Simulation summary

[MS-B86bl] Ba3ZnN2O [P4/mmm]: volume of the conventional unit cell (7 atoms) = 157.4 Å³
[optPBE-vdW] Sr2CN2F2 [P-3m1, trigonal]: unit-cell volume = 120.9 Å³, number of atoms in the cell = 7
[r2SCAN+SOC] Bi2Sr2Ba2S [I4/mmm, tetragonal]: unit cell volume = 565.4 Å³, number of atoms in the cell = 14
[GGA-PBEsol] AlFeLa2O6 [Fm-3m, cubic] (remark: doubtful): conventional cell volume = 428.5 Å³, number of atoms in the cell = 40
[PET-OMat-S (machine-learned potential)] Ta7TiAu4 [I4mm]: cell volume V = 427.7 Å³, number of atoms in the cell = 24
[r²SCAN] MgNa2GeS4 [I-4, tetragonal]: unit cell volume = 380.5 Å³, number of atoms in the cell = 16, volume per atom = 23.78 Å³
[r²SCAN] InAu5F8 [C2/m, monoclinic]: volume of the unit cell (28 atoms) = 511.8 Å³
[GGA-PBEsol] Zn3Pb4Se7 [R3m, rhombohedral]: cell volume (hexagonal axes, Z = 3) = 996.9 Å³
[rev-vdW-DF2] InCd2AuS4 [I-42m, tetragonal]: unit cell volume = 404.2 Å³, number of atoms in the cell = 16, volume per atom = 25.26 Å³
[PET-MAD-S 1.6 (machine-learned potential)] ScAl3N4 [Pm]: volume of the conventional unit cell = 90.78 Å³, number of formula units Z = 1
[r²SCAN] LiGaO2 [I-42d]: volume of the conventional unit cell (16 atoms) = 172.1 Å³
[GGA-PBE] Cd2SnGeO6 [R3]: conventional cell volume (hexagonal axes) = 381.9 Å³, number of formula units Z = 3
[GGA-PBEsol] Pd8Sn3 [C2/m]: unit cell volume = 350.0 Å³, number of atoms in the cell = 22
[r²SCAN] Cd3ZnTe3S [Pmm2]: volume of the conventional unit cell = 245.7 Å³, number of formula units Z = 1, volume per atom = 30.71 Å³
[PET-OMAD-S (machine-learned potential)] Ga2Mo [P6_222, hexagonal]: cell volume V = 312.5 Å³, number of formula units Z = 6
[GGA-PBEsol] HfMoVC2 [R3m]: unit-cell volume (hexagonal axes) = 177.1 Å³, number of formula units Z = 3
[GGA-PBEsol] IrPb4 [P4/nbm]: unit cell volume = 257.3 Å³, number of formula units Z = 2, volume per atom = 25.73 Å³
[HSE] RbPbIrH6 [F-43m]: unit cell volume (36 atoms) = 490.0 Å³
[PET-OMat-S (machine-learned potential)] Al3PAsSb [Cm]: volume of the unit cell (Z = 4) = 592.7 Å³
[r²SCAN] MoGeSi [I4mm, tetragonal]: unit-cell volume = 85.14 Å³, number of formula units Z = 2
[r²SCAN] NiCoFe2 [R3m, rhombohedral]: unit cell volume (hexagonal axes, 12 atoms) = 135.8 Å³
[GGA-PBEsol] NiHfSi [P4/nmm, tetragonal]: volume of the conventional unit cell = 86.77 Å³, number of formula units Z = 2
[PBE+D3(BJ)] Mo2SSe2Te [P3m1, trigonal]: volume of the conventional unit cell = 120.5 Å³, number of formula units Z = 1, volume per atom = 20.09 Å³
[GGA-PBEsol] CaScGa8 [C2/m]: conventional cell volume = 382.7 Å³, number of formula units Z = 2